{"compound": "Ba2PdAu2", "space_group": "C2/m", "method": "r2SCAN", "plasma frequency [eV]": 2.85, "square root of the mean-square Fermi velocity [×10⁵ m/s]": 4.44, "bulk resistivity × electron mean free path [×10⁻¹⁶ Ω m²]": 29.3, "smallest principal plasma frequency [eV]": 2.38, "ħω_p (max) [eV]": 3.51, "product of bulk resistivity and mean free path (ρ_0λ) along the optimal axis [×10⁻¹⁶ Ω m²]": 19.9}
{"compound": "PdPt7Si2", "space_group": "I4/mmm", "method": "r2SCAN", "remark": "metallic, and in good metals electrons carry most of the heat", "K/G": 3.24, "v_l [km s⁻¹]": 4.45, "transverse sound velocity [km s⁻¹]": 2.08, "mean sound velocity v_m [km s⁻¹]": 2.34, "Θ_D [K]": 281, "lower limit of lattice thermal conductivity [W m-1 K-1]": 0.78}
{"compound": "CuScSeTe", "space_group": "R3m", "method": "PET-OMat-S (machine-learned potential)", "shear modulus (VRH average) [GPa]": 8.47, "Hill-averaged Young's modulus [GPa]": 24.05, "elastic stiffness c11 [GPa]": 78.39, "elastic stiffness c12 [GPa]": 52.50, "elastic stiffness c13 [GPa]": 34.61, "elastic stiffness c33 [GPa]": 59.12}
{"compound": "Hg4GeS6", "space_group": "Cc", "method": "r2SCAN+rVV10 shifted to the HSE06 gap", "refractive index in the long-wavelength limit": 2.77, "optical dielectric constant": 7.67, "RI at 589 nm": 2.90, "optical anisotropy Δn in the long-wavelength limit": 0.050, "Δn at 589 nm": 0.112, "absorption threshold for vertical transitions at α = 1 μm⁻¹ [eV]": 1.19}
{"compound": "amblygonite (LiAl(PO4)F)", "method": "r2SCAN", "E_f [eV per atom]": -3.0}
{"compound": "lanthanum oxyiodide", "space_group": "P4/nmm", "system": "absolute temperature 600 K", "method": "r2SCAN+rVV10", "cutoff frequency for 50% of the phonon heat transport [cm-1]": 54, "cutoff frequency for 90% of the phonon heat transport [cm-1]": 324}
{"compound": "TbNiAl2", "space_group": "Cmcm", "method": "r2SCAN", "number of 5d electrons per terbium atom in filled states": 2.2, "occupied Tb 5d band center relative to the Fermi level [eV]": -2.17, "number of 3d electrons per nickel atom in filled states": 8.9, "occupied Ni 3d band center relative to the Fermi level [eV]": -2.17, "number of 3p electrons per aluminum atom in filled states": 2.3, "occupied Al 3p band center relative to the Fermi level [eV]": -2.81}
{"compound": "trigonal Ho2O2Se(0001)/hexagonal beryllium oxide (11-20) junction", "method": "r2SCAN+rVV10", "interfacial work of separation [J m⁻²]": 1.54, "shortest interfacial contact distance [Å]": 1.57, "potential step due to the interface dipole [eV]": -0.926}
{"compound": "LaTa3O9", "space_group": "P21/m", "system": "O vacancy (V_O), crystallographic site 2e, x/a = 0.08, y/b = 0.25, z/c = 0.99", "method": "HSE06", "remark": "further charges may be stable; By its imaginary polar vibration the perfect crystal would distort at 0 K, and these numbers are for the undistorted form", "(2+/+) charge transition level above the VBM [eV]": 4.65, "(2+/+) charge transition level below the CBM [eV]": 0.00, "(+/0) charge transition level above the VBM [eV]": 4.65, "(+/0) charge transition level below the CBM [eV]": 0.00}
{"compound": "TiNbVZn", "space_group": "P4mm", "method": "r2SCAN", "electric field gradient (EFG) V_zz at zinc nuclei [×10²¹ V/m²]": -3.00, "asymmetry parameter of the electric field gradient at Zn": 0.00, "unsigned quadrupole coupling constant (QCC) of Zn [MHz]": 8.84, "highest pure quadrupole resonance frequency of zinc [MHz]": 2.65}
{"compound": "Ca2ZrIr4Ge3", "space_group": "P-4m2", "method": "r2SCAN", "wavelength at the reflectance minimum [nm]": 510, "reflectance R(λ_dip) [%]": 39}
{"compound": "Fm-3m HfN(100) on P63/mmc Ti2AlC(0001)", "method": "r2SCAN+rVV10", "interfacial work of separation [J m⁻²]": 2.87, "shortest interfacial contact distance [Å]": 2.89, "contact potential difference Φ(HfN) − Φ(Ti2AlC) [eV]": -2.59}